We ran r2SCAN+rVV10 on glassy La₀.₈₈Ti₀.₁₂O₁.₅₆ (remark: a learned potential made the glass) and found that its vibrational contribution to the entropy at 300 K is 3.13 k_B per atom and its vibrational zero-point energy is 50.9 meV per atom.
When Eu₂ScMoO₆ (space group P2₁/c, monoclinic) is calculated with r2SCAN+U, the Fermi-level density of states is 0.96 per eV per atom, the unrenormalized Sommerfeld coefficient γ_0 is 22.6 mJ/(mol K²) and the ρ is 7.04 g/cm³.
When Sc₂Te₃ (space group P3̄1c, trigonal) is calculated with r2SCAN+rVV10, the heat capacity at 50 K and constant volume is 50.0 J/(mol K), the heat capacity at 100 K and constant volume is 90.5 J/(mol K), the heat capacity at 200 K and constant volume is 114.0 J/(mol K), the heat capacity at 298 K and constant volume is 119.5 J/(mol K), the heat capacity at 600 K and constant volume is 123.5 J/(mol K) and the heat capacity at 1000 K and constant volume is 124.0 J/(mol K).
When Mn(N₂H₅)₂(SO₄)₂ (space group P1̄, triclinic) is calculated with r2SCAN+U+rVV10, the heat capacity at 50 K and constant volume is 52 J/(mol K), the heat capacity at 100 K and constant volume is 125 J/(mol K), the heat capacity at 200 K and constant volume is 220 J/(mol K), the heat capacity at 298 K and constant volume is 282 J/(mol K), the heat capacity at 600 K and constant volume is 410 J/(mol K) and the heat capacity at 1000 K and constant volume is 495 J/(mol K).
When Sc4SnBiN (space group Cmcm) is calculated with r2SCAN, the E_above_hull is 36 meV per atom, the cohesion energy is 4.91 eV atom⁻¹, the Fermi-level density of states is 0.47 per eV per atom, the unrenormalized Sommerfeld coefficient γ_0 is 7.70 mJ/(mol K²), the ρ is 5.97 g/cm³ and the ΔH_f (incl. SOC) is -1.118 eV atom⁻¹.
We ran r2SCAN+rVV10 on La₆MnTe₂ (space group P6̄2m, hexagonal) and found that its E_above_hull is 41 meV per atom, its cohesion energy is 4.55 eV atom⁻¹, its Fermi-level density of states is 0.91 per eV per atom, its unrenormalized Sommerfeld coefficient γ_0 is 19.35 mJ/(mol K²), its ρ is 6.62 g/cm³ and its ΔH_f (incl. SOC) is -0.783 eV atom⁻¹.
When Er3Fe2Si3 (space group Cmcm) (double counting: fixed, bands: r2scan, kelvin: 600) is calculated with r2SCAN+DMFT at 600 K with a fixed double counting (remark: 4f levels left out), the magnetic-ion share of the DMFT DOS at the gap edge where that share is smaller (0 if gapless or if a wide band sets the gap) is 0.00 % and the electronic heat capacity coefficient by DMFT is 10.88 mJ/(mol K²).
We ran r2SCAN on Rh₂PdSn (space group Fm3̄m, cubic) and found that its E_above_hull is 89 meV per atom, its cohesion energy is 4.83 eV atom⁻¹, its Fermi-level density of states is 1.21 per eV per atom, its unrenormalized Sommerfeld coefficient γ_0 is 11.44 mJ/(mol K²), its ρ is 11.55 g/cm³ and its ΔH_f (incl. SOC) is -0.268 eV atom⁻¹.
When Ba₂CrN₃ (space group Cmce, orthorhombic) is calculated with r2SCAN, the E_above_hull is 44 meV per atom, the cohesion energy is 4.66 eV atom⁻¹, the Fermi-level density of states is 0.14 per eV per atom, the unrenormalized Sommerfeld coefficient γ_0 is 1.92 mJ/(mol K²) and the ρ is 5.68 g/cm³.
We ran r2SCAN on PbZrO3 (space group Cm) and found that its heat capacity at 50 K and constant volume is 29.0 J/(mol K), its heat capacity at 100 K and constant volume is 56.0 J/(mol K), its heat capacity at 200 K and constant volume is 89.0 J/(mol K), its heat capacity at 298 K and constant volume is 104.0 J/(mol K), its heat capacity at 600 K and constant volume is 118.5 J/(mol K) and its heat capacity at 1000 K and constant volume is 122.5 J/(mol K).
When Mg₂PtAuSb₂ (space group P4̄m2, tetragonal) is calculated with r2SCAN, the mean linear thermal expansivity at 300 K is 12.29 ppm/K, the overall Grueneisen parameter (T = 300 K) is 1.839, the heat capacity at 300 K under constant pressure is 146.46 J/(mol K) and the entropy at 298.15 K is 222.78 J/(mol K).
When BaSrAgSb (space group F4̄3m, cubic) is calculated with r2SCAN+rVV10, the lattice vibrational entropy at 50 K is 47.2 J/(mol K), the lattice vibrational entropy at 100 K is 102.4 J/(mol K), the lattice vibrational entropy at 200 K is 167.2 J/(mol K), the lattice vibrational entropy at 298 K is 206.4 J/(mol K), the lattice vibrational entropy at 600 K is 275.6 J/(mol K) and the lattice vibrational entropy at 1000 K is 326.4 J/(mol K).
When Mg₂CuSi₂ (space group C2/m, monoclinic) is calculated with r2SCAN, the E_above_hull is 57 meV per atom, the cohesion energy is 3.45 eV atom⁻¹, the Fermi-level density of states is 0.23 per eV per atom, the unrenormalized Sommerfeld coefficient γ_0 is 2.75 mJ/(mol K²) and the ρ is 3.39 g/cm³.
When Ti₂VNi₂Al₅ (space group P4/mbm, tetragonal) is calculated with r2SCAN, the E_above_hull is 91 meV per atom, the cohesion energy is 4.59 eV atom⁻¹, the Fermi-level density of states is 0.60 per eV per atom, the unrenormalized Sommerfeld coefficient γ_0 is 14.2 mJ/(mol K²) and the ρ is 4.59 g/cm³.
When ScPd₂Ga (space group Fm3̄m, cubic) is calculated with PBEsol+DMFT, the γ_el is 4.424 mJ/(mol K²).
When RbNdTe₄ (space group P4/nbm, tetragonal) is calculated with r2SCAN+rVV10, the lattice vibrational entropy at 50 K is 58.8 J/(mol K), the lattice vibrational entropy at 100 K is 135.0 J/(mol K), the lattice vibrational entropy at 200 K is 229.8 J/(mol K), the lattice vibrational entropy at 298 K is 288.0 J/(mol K), the lattice vibrational entropy at 600 K is 391.8 J/(mol K) and the lattice vibrational entropy at 1000 K is 468.0 J/(mol K).